DFT results

Mg₃Pd₄Pt₃P₂ [Cmmm] by r²SCAN => average net Bader charge per Mg atom 1.60 e, average net Bader charge per Pd atom -0.62 e, average net Bader charge per Pt atom -0.89 e, average net Bader charge per P atom 0.16 e
La6Ge2TeSe3 [C2/m] by r2SCAN+rVV10 => average net Bader charge per La atom 1.57 e, average net Bader charge per Ge atom -1.90 e, average net Bader charge per Te atom -1.36 e, average net Bader charge per Se atom -1.43 e
ScRhBi [F-43m] by r²SCAN => average net Bader charge per Sc atom 1.59 e, average net Bader charge per Rh atom -1.29 e, average net Bader charge per Bi atom -0.30 e
SmNiAs [P-6m2] by r²SCAN => average net Bader charge per Sm atom 1.62 e, average net Bader charge per Ni atom -0.50 e, average net Bader charge per As atom -1.13 e
Gd(SH)₂Cl [P2₁/m] by r2SCAN+rVV10 => average net Bader charge per Gd atom 2.02 e, average net Bader charge per H atom -0.03 e, average net Bader charge per S atom -0.60 e, average net Bader charge per Cl atom -0.75 e
CrTi₆S₁₂ [C2/m] by r²SCAN => average net Bader charge per Cr atom 1.33 e, average net Bader charge per Ti atom 1.80 e, average net Bader charge per S atom -1.01 e
Ba₅Sn₂ [C2/c] by r²SCAN => average net Bader charge per Ba atom 0.97 e, average net Bader charge per Sn atom -2.24 e
TiV₂ [P6₃/mmc] by r²SCAN => average net Bader charge per Ti atom 1.08 e, average net Bader charge per V atom -0.54 e